Computed values

1. monoclinic Li9Zr2N6 (space group C2): DFT-r2SCAN formation enthalpy -0.85 eV/atom